r2SCAN+rVV10 run on TlCeBr₆ (R3̄) finished: magnetisation = 0.041 T, spin polarisation at Fermi level = -17 %